Simulation summary

compound & symmetry & functional & remark & result \\
\hline
PdNi4Zn5 & P4/mmm & MACE-MPA-0 (machine-learned potential) & doubtful: it relaxed to a cell whose proportions differ from the given one's by over 8% & elastic constant C44 94.58 GPa; Poisson's ratio (Hill average) 0.369 \\
RaAlO6I & P312 & PET-MAD-S 1.6 (machine-learned potential) & - & elastic constant C44 46.44 GPa; Poisson's ratio (Hill average) 0.270; longitudinal speed of sound in a polycrystal 5.219 km/s; transverse speed of sound in a polycrystal 2.928 km/s; elastic Debye temperature 394.6 K \\
tetragonal HfCuGeSi & P4/nmm, tetragonal & MACE-MPA-0 (machine-learned potential) & - & elastic constant C44 92.22 GPa; Poisson's ratio (Hill average) 0.244; longitudinal speed of sound in a polycrystal 5.018 km/s; transverse speed of sound in a polycrystal 2.918 km/s; elastic Debye temperature 384.2 K \\
trigonal CrTi2SiC4 & P3m1, trigonal & PET-OMat-S (machine-learned potential) & - & elastic constant C44 58.68 GPa; Poisson's ratio (Hill average) 0.329; longitudinal speed of sound in a polycrystal 8.113 km/s; transverse speed of sound in a polycrystal 4.093 km/s; elastic Debye temperature 598.1 K \\
CdPtSn & F-43m & rVV10 & - & elastic constant C44 19.34 GPa; Poisson's ratio (Hill average) 0.392; longitudinal speed of sound in a polycrystal 3.256 km/s; transverse speed of sound in a polycrystal 1.373 km/s; elastic Debye temperature 162.1 K \\
rhombohedral MgSc2HfO6 & R3, rhombohedral & MACE-MPA-0 (machine-learned potential) & - & elastic constant C44 78.55 GPa; Poisson's ratio (Hill average) 0.282; longitudinal speed of sound in a polycrystal 6.886 km/s; transverse speed of sound in a polycrystal 3.795 km/s; elastic Debye temperature 552.0 K \\
rhombohedral Fr2Pt2Br3Cl3 & R-3m, rhombohedral & PET-MAD-S 1.6 (machine-learned potential) & - & elastic constant C44 27.59 GPa; Poisson's ratio (Hill average) 0.303; longitudinal speed of sound in a polycrystal 3.517 km/s; transverse speed of sound in a polycrystal 1.870 km/s; elastic Debye temperature 205.0 K \\
Ti6ZnSn & P4/mmm & PET-MAD-S 1.6 (machine-learned potential) & - & elastic constant C44 55.99 GPa; Poisson's ratio (Hill average) 0.344; longitudinal speed of sound in a polycrystal 4.891 km/s; transverse speed of sound in a polycrystal 2.382 km/s; elastic Debye temperature 309.6 K \\